DFT results

Task: estimate the r2SCAN meta-GGA result for LaW2N3 in C2/m.
Answer: calculated energy gap 0.00 eV

Q: What does r2SCAN meta-GGA give for Mg6 Pt5 Zn1 in P2/m, no. 10?
A: The real part of the relative permittivity at 633 nm is -12 and the imaginary permittivity ε″ at 633 nm is 18.